Calculated properties

According to r²SCAN, Ag4Au2Pd3 (C2/m) has a unscreened plasma energy of free electrons of 5.81 eV, a least unscreened plasma energy over polarisations of 5.13 eV, a plasmonic quality −ε1/ε2 at 633 nm of 0.49, a sunlight absorbed by an opaque piece of 34 %, a daylight through a 10 nm film of 31 % and a width of hyperbolic range of 0.00 eV.